First-principles data

wolframite-type zinc molybdate(0 1 0) surface (terminated by 2 O, with Zn beneath) was studied in r²SCAN, where its perpendicular relaxation of the outermost oxygen atoms away from the slab's central plane equals 0.03 Å.
The (10-11) surface of Y5Si3 [P63/mcm] (ending in half a plane of Y over Si, Y, YSi, Y, Si and 2 Y) was studied in r²SCAN, where its perpendicular relaxation of the outermost yttrium atoms away from the slab's central plane equals -0.33 Å.
CsSbClF$_{3}$(1 0 0) surface [I$\bar{4}$2m, tetragonal] (terminated by 2 F, with Sb$_{2}$Cl, a half layer of F, a half layer of F and Cs$_{4}$Cl$_{2}$ beneath) was studied in r²SCAN, where its perpendicular relaxation of the outermost fluorine atoms away from the slab's central plane equals -0.06 Å.
The (001) surface of BaSc2Si3O10 [P21/m] (ending in 2 O (out of BaO2) over Ba (out of BaO2) and Si2O2) was studied in r²SCAN, where its perpendicular relaxation of the outermost oxygen atoms away from the slab's central plane equals -0.10 Å.
Ca$_{2}$Au$_{2}$Pb(1 1 0) surface [P4/mbm, tetragonal] (terminated by a half layer of Pb, with Ca beneath) was studied in r²SCAN, where its perpendicular relaxation of the outermost lead atoms away from the slab's central plane equals -0.17 Å.
Within r²SCAN, V$_{2}$Ru$_{3}$Zn(1 0 1) surface [P4/mmm, tetragonal] (VRu-terminated, with RuZn beneath) is found to have a perpendicular relaxation of the outermost ruthenium atoms away from the slab's central plane of -0.21 Å and a perpendicular relaxation of the outermost vanadium atoms away from the slab's central plane of -0.07 Å.
ordered inverse spinel magnesium orthotitanate(1 1 0) surface (terminated by a half layer of Mg, with MgTiO$_{3}$ beneath) was studied in r²SCAN, where its perpendicular relaxation of the outermost magnesium atoms away from the slab's central plane equals -0.87 Å.